DFT results

Compound, Space group, System, Method, Remark, Result
MnSbS2Cl, Pnma, -, r²SCAN+rVV10, -, volume per atom 21.8 Å3/atom
PtInF6, C2/m, -, r²SCAN+rVV10, -, distance to the convex hull 133 meV per atom; energy of cohesion 3.75 eV/atom; density 6.34 g/cm³; formation energy per atom including spin-orbit coupling -1.999 eV/atom
La3Ir4Zn7, C2/m, -, DFT (r2SCAN), -, ρλ figure of merit along the worst transport axis 37.0 ×10⁻¹⁶ Ω m²
Ba3CaRu2O9, P-3m1, -, DFT (r2SCAN), -, linear thermal expansion coefficient αa at 300 K 10.3 ppm/°C; b-axis CTE at 300 K 10.3 ppm/°C; axial thermal expansivity αc at 300 K 10.3 ppm/°C
BeZnSi2As4, I-4, at 300 K, DFT (r2SCAN), -, intragrain lattice thermal conductivity along a for a grain size of 100 nm 11 W/mK; lattice thermal conductivity along the b axis within a single 100 nm grain 11 W/mK; κL along c in a single 100 nm grain 9.0 W/mK
V2SiO4, Fd-3m, -, r²SCAN+U, -, density 4.61 g/cm³; energy above the convex hull of competing phases -43 meV per atom
K4Cu3MgF12, Cmmm, -, hybrid DFT (HSE06), -, magnitude of the largest Cu magnetic moment within atomic spheres 0.86 μB
CaInF5, Immm, -, DFT (r2SCAN), -, electron effective mass for density of states calculations 0.61 m₀; effective conduction band density of states (300 K) 1.2e+19 cm⁻³; energy separation to the next conduction band 3.10 eV; hole effective mass mh* 2.7 m₀; effective hole mass for density of states calculations 7.6 m₀; effective density of states at the valence band edge at 300 K 5.3e+20 cm⁻³
AgMg2GaTe4, I-42m, Mg vacancy, hybrid DFT (HSE06), further charges may be stable, (-/2-) charge transition level above the VBM 0.76 eV; (-/2-) charge transition level below the CBM 1.42 eV
HfAlSi, Cmcm, -, DFT (r2SCAN), -, plasma frequency ωp 4.84 eV; Fermi-surface rms average of vF 5.86 ×10⁵ m/s; ρ0 × λ 13.7 ×10⁻¹⁶ Ω m²; minimum unscreened plasma frequency 4.32 eV; maximum Drude plasma frequency 5.45 eV; electrical resistivity times electron mean free path (ρ·λ) for transport along the best axis 11.7 ×10⁻¹⁶ Ω m²
Sr2VWO6, Fm-3m, -, r²SCAN+U shifted to the HSE06 gap, -, n(0) 3.09; clamped-ion dielectric permittivity ε(∞) 9.53; n at 589 nm 0.85; photon energy hν at the 1 per micron onset of direct absorption 1.41 eV; computed blueshift of the absorption onset from the bandgap 0.54 eV; photon energy hν at the 10 per micron onset of direct absorption 1.46 eV
amorphous SiN1.333, -, "Au_Si defect, mean over sites", hybrid DFT (HSE06), this method failed its lab check in oxides; a learned potential made the glass; only 2 of 6 sites gave a value, Anderson effective correlation energy U for the -1 charge state 0.94 eV